First-principles data

Calculations on orthorhombic ThRe4P2 (space group Cmmm) with r2SCAN yield a conventional cell volume of 227.5 Å³ and a number of formula units Z of 2.
With r2SCAN, we obtain for rhombohedral ZrTi3Sb4 (space group R3) a unit cell volume (hexagonal axes) of 492.0 Å³ and a number of formula units Z of 3.
Calculations on layered lithium cobaltate (space group R-3m) with PBEsol, at 300 K with vibrations, on the crystal relaxed again in that yield a unit cell volume (hexagonal axes, 12 atoms) of 96.48 Å³.
Calculations on tetragonal CaWS4 (space group I4_1/a) with PBE0+SOC yield a unit cell volume (Z = 4) of 590.6 Å³ and a volume per atom of 24.61 Å³.